- Tl2Cu2SnTe4 (Ibam): a search for surface states (r²SCAN, from the crystal's gap and with no slab) (remark: with no slab calculated) surface band gap (semilocal DFT) 0.00 eV
- trigonal CaMg2P2 (P-3m1): a search for surface states (r²SCAN) surface band gap (semilocal DFT) 1.77 eV
- tetragonal ZnBeO2 (I-42d): a search for surface states (r²SCAN) (remark: may differ on a face or cut of like energy) surface band gap (semilocal DFT) 3.28 eV